Simulation summary

crystal, space group, method, remark, result
trigonal Si₆GeC₅, P31m, HSE06, -, unit-cell volume (Z = 1) 140.4 Å³
hexagonal titanium phosphide, P6₃/mmc, r2SCAN, -, unit-cell volume (Z = 4) 123.8 Å³; volume per atom 15.47 Å³
Mg2TaPt3, P4/mmm, r2SCAN+SOC, -, unit-cell volume (6 atoms) 94.10 Å³
chalcopyrite cadmium germanium arsenide, -, "r2SCAN+rVV10, at 300 K with vibrations", -, unit-cell volume 401.6 Å³; number of formula units Z 4
Li4NiMoO6, C2, PBE, -, unit-cell volume 214.8 Å³; number of formula units Z 2
BaTi6O12, R-3, r2SCAN, -, "unit-cell volume (hexagonal axes, Z = 3) 666.9 Å³"
monoclinic MgHgZn₈Se₆Te₄, C2, r2SCAN, -, unit-cell volume 1040 Å³; number of formula units Z 2
PrRh3C2, P6/mmm, PET-OMat-S (machine-learned potential), -, unit-cell volume 79.22 Å³; number of formula units Z 1
Ti2Ag, I4/mmm, r2SCAN, -, unit-cell volume (6 atoms) 102.7 Å³
orthorhombic zirconium disilicide, Cmcm, PBE, -, unit-cell volume (Z = 4) 201.6 Å³
tetragonal Ca₄SnAs, P4/mmm, r2SCAN, -, unit-cell volume (6 atoms) 191.2 Å³; volume per atom 31.86 Å³
orthorhombic YIrGa₄, Pmma, r2SCAN, -, unit-cell volume (Z = 2) 214.4 Å³; volume per atom 17.87 Å³
In2GaPAs2, Cm, PBEsol, -, unit-cell volume 303.3 Å³; number of formula units Z 2
orthorhombic YbAgIn₂, Cmcm, r2SCAN, -, unit-cell volume (Z = 4) 376.7 Å³
NaAlCrF6, P-421m, r2SCAN+U, -, unit-cell volume (18 atoms) 219.1 Å³
tetragonal lanthanum arsenate, I4₁/amd, r2SCAN, -, unit-cell volume (Z = 4) 359.8 Å³; volume per atom 14.99 Å³
SrCo3O4, I-42m, r2SCAN, -, unit-cell volume (Z = 2) 195.2 Å³
orthorhombic Ge₂SSe₃, Pmn2₁, rVV10, -, unit-cell volume 272.5 Å³; number of formula units Z 2
rhombohedral Ga₄Al₃NAs₆, R3m, r2SCAN, -, unit-cell volume (hexagonal axes) 890.2 Å³; number of atoms in the cell 42
Cu2SnTe3, Imm2, PBEsol, -, unit-cell volume 335.5 Å³; number of atoms in the cell 12
monoclinic Mg₂CdSnTe₄, P2/m, SCAN, -, unit-cell volume 225.1 Å³; number of formula units Z 1
ilmenite nickel(II) titanate, -, PET-OMat-S (machine-learned potential), not the ground state, "unit-cell volume (hexagonal axes, Z = 6) 311.2 Å³; volume per atom 10.37 Å³"
orthorhombic BaPb₄S₅, Immm, WC, -, unit-cell volume 543.7 Å³; number of formula units Z 2
Sc6As4SeS, C2, r2SCAN, -, unit-cell volume 482.4 Å³; number of atoms in the cell 24